We ran HSE06 on F6 Li1 Mn1 Sc1 in #163 and found that its calculated lowest direct bandgap is 6.45 eV.
We ran HSE06 on silver bismuth sulphide in #62 and found that its calculated lowest direct bandgap is 1.94 eV and its calculated fundamental gap including spin–orbit effects is 1.42 eV. As measured, AgBiS2 (phase not stated) has a band gap of 0.9 eV (reflectivity).
We ran HSE06 on Rb2GeOSeS in C2/m and found that its calculated lowest direct bandgap is 3.67 eV and its calculated fundamental gap including spin–orbit effects is 3.57 eV.
When LiNiScF6 in P42nm is calculated with HSE06, the calculated lowest direct bandgap is 6.44 eV.